{"compound": "K2YAcTe4", "space_group": "P2/m", "method": "r2SCAN+rVV10", "calculated smallest valence-to-conduction band separation at the same k-point [eV]": 1.84, "bandgap calculated with spin–orbit coupling (SOC) [eV]": 1.55}
{"compound": "gallium orthoniobate (GaNbO4)", "space_group": "Pnc2, orthorhombic", "method": "HSE06 hybrid DFT", "calculated smallest valence-to-conduction band separation at the same k-point [eV]": 4.80, "bandgap calculated with spin–orbit coupling (SOC) [eV]": 4.67}